First-principles data

monoclinic benzene (C6H6), P = 0.5 GPa; rVV10; lowest optical phonon at the zone centre (negative if imaginary) 47.07 cm⁻¹
Ti2PtAl3 (space group P3m1, trigonal); SevenNet-0 (machine-learned potential); lowest optical phonon at the zone centre (negative if imaginary) 43.45 cm⁻¹
Cd2Zn4S3Se3 (space group P3m1, trigonal); PBEsol; lowest optical phonon at the zone centre (negative if imaginary) 27.27 cm⁻¹
Cd2Zn4SeS5 (space group P1, triclinic); PBEsol; lowest optical phonon at the zone centre (negative if imaginary) 50.54 cm⁻¹; mean electronic relative permittivity 6.439; long-wavelength refractive index (mean over directions) 2.538
Al5P4Sb (space group Imm2); GFN1-xTB (tight binding); lowest optical phonon at the zone centre (negative if imaginary) 39.71 cm⁻¹
In2Ga3P3Bi2 (space group R3m, rhombohedral); PBEsol; lowest optical phonon at the zone centre (negative if imaginary) 17.94 cm⁻¹
ZrTiTe4 (space group C2/m), at 1 GPa; rVV10; lowest optical phonon at the zone centre (negative if imaginary) 59.95 cm⁻¹
InGa3Al2Sb6 (space group C222); PET-OMAD-S+D3(BJ) (machine-learned potential); lowest optical phonon at the zone centre (negative if imaginary) 43.63 cm⁻¹; mean lattice thermal conductivity at 300 K 11.26 W/(m K); mean lattice thermal conductivity at 300 K with a single isotope of each element 11.34 W/(m K)
Cs2PbCl2At2 (space group I4/mmm, tetragonal); LDA; lowest optical phonon at the zone centre (negative if imaginary) 20.67 cm⁻¹
MgTi2Cr (space group P4/mmm, tetragonal), same cell size and shape as MgTi2Mo; SevenNet-0 (machine-learned potential) (remark: doubtful: it relaxed to a cell whose proportions differ from the given one's by over 8%); lowest optical phonon at the zone centre (negative if imaginary) 122.5 cm⁻¹
MgTi2Au3 (space group P4/mmm, tetragonal); PBEsol; lowest optical phonon at the zone centre (negative if imaginary) 58.67 cm⁻¹
Sc3GaN4 (space group I4/mmm, tetragonal); PET-OMat-S+D3(BJ) (machine-learned potential); lowest optical phonon at the zone centre (negative if imaginary) 99.49 cm⁻¹
Y2Pt3Zn (space group R-3m); PBEsol; lowest optical phonon at the zone centre (negative if imaginary) 46.48 cm⁻¹; resistivity from phonons at 300 K (in the basal plane) 36.81 μΩ cm; resistivity from phonons at 300 K (along c) 15.91 μΩ cm; electron-phonon coupling constant λ 0.355; electrons' mean free path at 300 K 6.283 nm
SrCa3Zn2 (space group P4mm, tetragonal); PBEsol; lowest optical phonon at the zone centre (negative if imaginary) 47.24 cm⁻¹
Ti3Te2Se (space group R32), on the lattice of Zr3Te2Se; r2SCAN; lowest optical phonon at the zone centre (negative if imaginary) 31.93 cm⁻¹
ScBi4SbTe9 (space group Cm, monoclinic); SevenNet-l3i5+D3(BJ) (machine-learned potential); lowest optical phonon at the zone centre (negative if imaginary) 33.89 cm⁻¹
Zr3Au2Ga (space group P4/mmm, tetragonal); PET-OMat-S (machine-learned potential); lowest optical phonon at the zone centre (negative if imaginary) 58.40 cm⁻¹
Ca4BiTe2Br (space group I4/mmm, tetragonal), P = 1.5 GPa; PBEsol0; lowest optical phonon at the zone centre (negative if imaginary) 51.35 cm⁻¹
Sr2AsBr (space group R-3m), +2.4% biaxial strain in the (0001) plane; PBEsol; lowest optical phonon at the zone centre (negative if imaginary) 63.15 cm⁻¹; mean electronic relative permittivity 6.008; long-wavelength refractive index (mean over directions) 2.451
CaSnTe2 (space group P4/mmm, tetragonal); SOGGA11; lowest optical phonon at the zone centre (negative if imaginary) 34.25 cm⁻¹
Ba2SrBi2 (space group P-3m1, trigonal); r2SCAN; lowest optical phonon at the zone centre (negative if imaginary) 49.20 cm⁻¹; mean lattice thermal conductivity at 300 K 0.784 W/(m K); lattice thermal conductivity across the c axis at 300 K 0.723 W/(m K); lattice thermal conductivity along the c axis at 300 K 0.904 W/(m K); mean lattice thermal conductivity at 300 K with a single isotope of each element 0.784 W/(m K)
H2HgNCl (space group Pmma, orthorhombic), +0.5% [010] uniaxial strain; rVV10; lowest optical phonon at the zone centre (negative if imaginary) 42.19 cm⁻¹
Ba4SeTe3 (space group Pmmm); PET-MAD-S 1.6 (machine-learned potential); lowest optical phonon at the zone centre (negative if imaginary) 43.79 cm⁻¹
La3RhAl3Sn2 (space group P-62m, hexagonal); SevenNet-0 (machine-learned potential); lowest optical phonon at the zone centre (negative if imaginary) 47.92 cm⁻¹
In3Al2PAs4 (space group Imm2, orthorhombic); PBEsol; lowest optical phonon at the zone centre (negative if imaginary) 45.24 cm⁻¹
PbGe2Te3 (space group Cm, monoclinic), (001)-plane biaxial strain: +1%; r2SCAN; lowest optical phonon at the zone centre (negative if imaginary) 46.79 cm⁻¹
KAuO2 (space group Cmcm); PBEsol; lowest optical phonon at the zone centre (negative if imaginary) 84.00 cm⁻¹; mean lattice thermal conductivity at 300 K 4.490 W/(m K); mean lattice thermal conductivity at 300 K with a single isotope of each element 4.501 W/(m K)
BaAuSn (space group P63/mmc, hexagonal), (11-20)-plane biaxial strain: -0.75%; HSE06; lowest optical phonon at the zone centre (negative if imaginary) 33.49 cm⁻¹
CsRb5C2O6F2 (space group Pm, monoclinic); r2SCAN; lowest optical phonon at the zone centre (negative if imaginary) -40.32 cm⁻¹; mean electronic relative permittivity 2.347; long-wavelength refractive index (mean over directions) 1.532
Cr2Mn3Al (space group P4/mmm), +3% biaxial strain in the (001) plane, other dimensions held; r2SCAN; lowest optical phonon at the zone centre (negative if imaginary) 62.18 cm⁻¹
Ta3NbCo4Ge4 (space group P-43m, cubic), +1% [110] uniaxial strain; r2SCAN; lowest optical phonon at the zone centre (negative if imaginary) 119.4 cm⁻¹
CdI2-type SnSe2, [11-20]–[1-100] shear strain: +1.5%; optB88-vdW; lowest optical phonon at the zone centre (negative if imaginary) 116.7 cm⁻¹